We ran r²SCAN with HSE06 band edges on the α-Ga2O3(11-20)/La interface (remark: this method failed its lab check) and found that its electron barrier is -0.31 eV and its hole barrier is 4.93 eV.
We ran r²SCAN+rVV10 with HSE06 band edges on a CuPd(110) coating on HfSiO4(100) and found that its electron barrier is 2.93 eV.
We ran r²SCAN with HSE06 band edges on YS on SiGe(001) (remark: this method failed its lab check) and found that its electron barrier is 1.00 eV and its hole barrier is 0.04 eV.
We ran r²SCAN with HSE06 band edges on the In2AsP(110)/NbB2 interface (remark: this method failed a lab check: a barrier's change between two contacts on one III–V crystal; this method failed a lab check: a barrier's change between two nitrides or other such compounds on Si or Ge) and found that its electron barrier is 0.0577 eV and its hole barrier is 0.693 eV.